Simulation summary

At the DFT-r2SCAN level, GdO2H2Cl (P21/m) shows a root-mean-square displacement of gadolinium atoms along a at 298 K of 0.081 angstrom, an RMS atomic displacement (Gd, b axis, 298 K) of 0.067 angstrom, a √⟨u_c²⟩ of Gd at 298 K of 0.092 angstrom, a root-mean-square displacement of oxygen atoms along a at 298 K of 0.092 angstrom, an RMS atomic displacement (O, b axis, 298 K) of 0.090 angstrom and a √⟨u_c²⟩ of O at 298 K of 0.094 angstrom.
At the DFT-r2SCAN level, AlScZnS4 (Imma) shows a root-mean-square displacement of zinc atoms along a at 298 K of 0.101 angstrom, an RMS atomic displacement (Zn, b axis, 298 K) of 0.093 angstrom, a √⟨u_c²⟩ of Zn at 298 K of 0.096 angstrom, a root-mean-square displacement of scandium atoms along a at 298 K of 0.085 angstrom, an RMS atomic displacement (Sc, b axis, 298 K) of 0.093 angstrom and a √⟨u_c²⟩ of Sc at 298 K of 0.093 angstrom.
According to DFT-r2SCAN, SnMgSr (Pnma) has a root-mean-square displacement of tin atoms along a at 298 K of 0.099 angstrom, an RMS atomic displacement (Sn, b axis, 298 K) of 0.089 angstrom and a √⟨u_c²⟩ of Sn at 298 K of 0.102 angstrom.
At the r²SCAN+rVV10 level, HfAg2Ba2Se5 (C2/m) shows a root-mean-square displacement of silver atoms along a at 298 K of 0.164 angstrom, an RMS atomic displacement (Ag, b axis, 298 K) of 0.159 angstrom, a √⟨u_c²⟩ of Ag at 298 K of 0.150 angstrom, a root-mean-square displacement of barium atoms along a at 298 K of 0.128 angstrom, an RMS atomic displacement (Ba, b axis, 298 K) of 0.093 angstrom and a √⟨u_c²⟩ of Ba at 298 K of 0.108 angstrom.